HfNi2As2 (P-3m1) by PET-OMat-S (machine-learned potential) -> unit cell volume (Z = 1) 80.75 Å³
Sr3FeSn2O9 (P-3m1) by DFT-r2SCAN -> cell volume V (Z = 1) 190.5 Å³